Simulation summary

* Mg(OH)F (Pnma): r2SCAN meta-GGA (remark: without LO-TO splitting) highest phonon wavenumber at q = 0 (without LO–TO splitting) 3814 cm⁻¹
* MgMn2Hg2Te5 (Imm2), in the MgCd2Hg2Te5 lattice: HSE06 hybrid DFT (remark: without LO-TO splitting) highest phonon wavenumber at q = 0 (without LO–TO splitting) 261 cm⁻¹
* CaLaNb2O6 (R32): SevenNet-l3i5 (machine-learned potential) (remark: without LO-TO splitting) highest phonon wavenumber at q = 0 (without LO–TO splitting) 545 cm⁻¹
* LiIrO2 (P-3m1): r2SCAN meta-GGA (remark: without LO-TO splitting) highest phonon wavenumber at q = 0 (without LO–TO splitting) 517 cm⁻¹
* Ba2LuWO6 (P4/mmm): MACE-MPA-0 (machine-learned potential) (remark: without LO-TO splitting) highest phonon wavenumber at q = 0 (without LO–TO splitting) 744 cm⁻¹
* LiCuGa2Se2S2 (C2): PET-OMat-S+D3(BJ) (machine-learned potential) (remark: without LO-TO splitting) highest phonon wavenumber at q = 0 (without LO–TO splitting) 434 cm⁻¹
* 4H-Ag (P63/mmc): DFT-LDA (remark: without LO-TO splitting) highest phonon wavenumber at q = 0 (without LO–TO splitting) 212 cm⁻¹
* AgGaSiSe4 (I-4): r2SCAN+rVV10 (remark: without LO-TO splitting) highest phonon wavenumber at q = 0 (without LO–TO splitting) 423 cm⁻¹
* CaGaH5 (F-43m): PET-OMAD-S+D3(BJ) (machine-learned potential) (remark: without LO-TO splitting) highest phonon wavenumber at q = 0 (without LO–TO splitting) 1910 cm⁻¹
* Au5Al (Cmmm): r2SCAN meta-GGA (remark: without LO-TO splitting) highest phonon wavenumber at q = 0 (without LO–TO splitting) 187 cm⁻¹
* RbLi2BiBr3Cl3 (P1), +1% biaxial strain in the (100) plane, other dimensions held: r2SCAN meta-GGA (remark: without LO-TO splitting) highest phonon wavenumber at q = 0 (without LO–TO splitting) 273 cm⁻¹
* C6H8MnN8O4 (Pnnm): r2SCAN+rVV10 (remark: has imaginary modes; without LO-TO splitting) highest phonon wavenumber at q = 0 (without LO–TO splitting) 3442 cm⁻¹
* BiCuO2 (P21/m): r2SCAN+rVV10 (remark: without LO-TO splitting) highest phonon wavenumber at q = 0 (without LO–TO splitting) 648 cm⁻¹
* Rb4HClBr2 (P2/m): optB88-vdW (remark: without LO-TO splitting) highest phonon wavenumber at q = 0 (without LO–TO splitting) 482 cm⁻¹
* NbCo5 (P-62m): r2SCAN meta-GGA (remark: doubtful; without LO-TO splitting) highest phonon wavenumber at q = 0 (without LO–TO splitting) 245 cm⁻¹
* NbNO5 (P4/nmm): DFT (PBEsol) (remark: without LO-TO splitting) highest phonon wavenumber at q = 0 (without LO–TO splitting) 1032 cm⁻¹
* Ba2CdUO6 (Fm-3m): r2SCAN meta-GGA (remark: has imaginary modes; without LO-TO splitting) highest phonon wavenumber at q = 0 (without LO–TO splitting) 765 cm⁻¹
* Mg3Ir2RhSi3 (P-62m): DFT (PBEsol) (remark: without LO-TO splitting) highest phonon wavenumber at q = 0 (without LO–TO splitting) 388 cm⁻¹
* AgSeO3 (P21/m), in the AgTeO3 lattice: DFT (PBEsol) (remark: without LO-TO splitting) highest phonon wavenumber at q = 0 (without LO–TO splitting) 785 cm⁻¹
* TbBi2O4I (P4/mmm): r2SCAN meta-GGA (remark: without LO-TO splitting) highest phonon wavenumber at q = 0 (without LO–TO splitting) 534 cm⁻¹
* MgWO4 (C2/m): r2SCAN+U (remark: without LO-TO splitting) highest phonon wavenumber at q = 0 (without LO–TO splitting) 1014 cm⁻¹ [measured: MgWO4 (wolframite, P2/c): highest zone-centre phonon = 916.8 cm⁻¹ (highest Raman-active mode (Ag); infrared modes not listed, Raman spectroscopy)]
* Mg2Zn3S4Te (R3m): PET-OMAD-S (machine-learned potential) (remark: without LO-TO splitting) highest phonon wavenumber at q = 0 (without LO–TO splitting) 384 cm⁻¹
* ZnMoN2 (P63/mmc), +1.5% equibiaxial strain in (10-10): HSE06 hybrid DFT (remark: without LO-TO splitting) highest phonon wavenumber at q = 0 (without LO–TO splitting) 759 cm⁻¹
* YScO3 (R3c): DFT (PBEsol) (remark: without LO-TO splitting) highest phonon wavenumber at q = 0 (without LO–TO splitting) 640 cm⁻¹